Calculated properties

| crystal | symmetry | case | functional | remark | ΔE_sub [eV] |
|---|---|---|---|---|---|
| CsCl-type ruthenium monosilicide | - | Si-site Fe, 1 out of 16 | r2SCAN+rVV10 | doubtful | 0.73 |
| Ti4Fe3Ni | Pmmm | Ta substituting for Ti (next to 8 Fe), 1 in 16 | MACE-MPA-0 (machine-learned potential) | - | 0.45 |
| intermetallic Ba2Mg3In4Al | P-4m2 | In-site Pb (site 3 of 3), 1 out of 16 | DFT (LDA) | doubtful: it includes the strain energy of another functional's geometry | -0.16 |
| AuNiSb | F-43m | Pt substituting for Au, 1 in 8 | DFT-PBEsol | - | -0.20 |